DFT results

With DFT-r2SCAN, we obtain for MgBeHg2S4 in I-42m a cell volume V (Z = 2) of 347.5 Å³.
Calculations on orthorhombic MgHfTiAg in Cmm2, #35 with HISS+SOC yield a cell volume V of 155.5 Å³ and a number of atoms in the cell of 8.
Calculations on HoDy2Ni in Pnma with DFT-PBE yield a cell volume V of 409.1 Å³ and a number of atoms in the cell of 16.
Calculations on orthorhombic V$_{5}$W$_{3}$ in Cmmm, #65 with DFT-r2SCAN yield a cell volume V (16 atoms) of 228.0 Å³.
With PET-MAD-S 1.6 (machine-learned potential), we obtain for Ti4Si3C in Fmmm a cell volume V of 441.4 Å³ and a number of formula units Z of 4.
With DFT-HSE06, we obtain for rhombohedral InGa$_{3}$Al$_{3}$As$_{7}$ in R3m, #160 a cell volume V (hexagonal axes, 42 atoms) of 995.2 Å³ and a volume per atom of 23.70 Å³.
Calculations on CsNiO2 in I-42d with DFT-r2SCAN yield a cell volume V (16 atoms) of 280.3 Å³.
Calculations on orthorhombic TiFeSi in Amm2, #38 with DFT-r2SCAN yield a cell volume V (Z = 6) of 237.2 Å³.
Calculations on tetragonal CsLuScCAs in P4mm, #99 with PET-OMat-S (machine-learned potential) yield a cell volume V (Z = 2) of 313.0 Å³ and a volume per atom of 31.30 Å³.
Calculations on hexagonal Mn$_{3}$Fe$_{3}$BP$_{2}$ in P$\bar{6}$2m, #189 with DFT-r2SCAN yield a cell volume V of 98.01 Å³, a number of formula units Z of 1 and a volume per atom of 10.89 Å³.
With r²SCAN+rVV10, we obtain for Sr3Pd3Bi4 in I-43d a cell volume V (40 atoms) of 1094 Å³.
Calculations on hexagonal MoTe$_{2}$ in P6$_{3}$mc, #186 with DFT (LDA) yield a cell volume V (12 atoms) of 290.8 Å³.